First-principles data

| crystal | symmetry | functional | result |
|---|---|---|---|
| D022 TaPt3 | I4/mmm | AM05 | unit cell volume 122.1 Å³; number of atoms in the cell 8 |
| Er2Te4O11 | C2/c | r2SCAN | unit cell volume 969.7 Å³; number of formula units Z 4; volume per atom 14.26 Å³ |
| CuAuAgSn2 | P3m1 | HSE06 | unit cell volume (5 atoms) 103.0 Å³; volume per atom 20.59 Å³ |
| CsCaInS3 | C2/c | vdW-DF3-opt2 | unit cell volume (96 atoms) 3001 Å³ |
| AgBi2 | P31m | r²SCAN+D4 | unit cell volume 243.0 Å³; number of atoms in the cell 9 |
| Rh3In | Pm-3m | rev-vdW-DF2 | unit cell volume (Z = 1) 60.74 Å³; volume per atom 15.18 Å³ |
| Pt2Si | I4/mmm | r2SCAN | unit cell volume (Z = 2) 92.64 Å³ |
| Rb4KH5 | R-3m | SCAN+rVV10 | unit cell volume (hexagonal axes) 760.8 Å³; number of formula units Z 3 |
| Co3Ni | I4/mmm | SevenNet-l3i5 (machine-learned potential) | unit cell volume 87.13 Å³; number of formula units Z 2; volume per atom 10.89 Å³ |
| V7Sn | I4/mmm | r2SCAN | unit cell volume (16 atoms) 231.5 Å³; volume per atom 14.47 Å³ |
| Ca3Ag6SnSi5 | Fmm2 | r2SCAN | unit cell volume 1197 Å³; number of atoms in the cell 60; volume per atom 19.95 Å³ |
| CoPdNi | P3m1 | PBEsol | unit cell volume 35.99 Å³; number of atoms in the cell 3 |